orthorhombic SrAu4Si2 (space group #65) | r2SCAN | G: 31.1 GPa | tensile modulus: 84.1 GPa | Poisson's ratio: 0.35 | mass per unit volume: 11.4 g/cm^3 | bulk modulus −V(∂P/∂V): 94.1 GPa | universal anisotropy factor AU: 1.3
SrS2(001) contacted by NbIr3(100) | r2SCAN+rVV10 with HSE06 band edges (remark: this method failed a lab check: a barrier's change between two metals on one substrate) | n-type Schottky barrier height: 0.88 eV | p-type Schottky barrier height: 1.50 eV
rhombohedral Ba3La4O9 (space group #146), electrons in the conduction band | r2SCAN with spin–orbit coupling | (S²σ/τ)_max at T = 300 K: 3.1 ×10¹⁰ W/(m K² s) | (S²σ/τ)_max at T = 600 K: 6.7 ×10¹⁰ W/(m K² s) | (S²σ/τ)_max at T = 900 K: 8.3 ×10¹⁰ W/(m K² s)
tetragonal CuGaGeS4 (space group #82), electrons in the conduction band | r2SCAN with spin–orbit coupling | Seebeck coefficient at 300 K and a carrier concentration of 1e+18 cm⁻³: -469 uV/K | Seebeck coefficient at 300 K and a carrier concentration of 1e+19 cm⁻³: -276 uV/K | Seebeck coefficient at 300 K and a carrier concentration of 1e+20 cm⁻³: -114 uV/K | Seebeck coefficient at 300 K and a carrier concentration of 1e+21 cm⁻³: -44 uV/K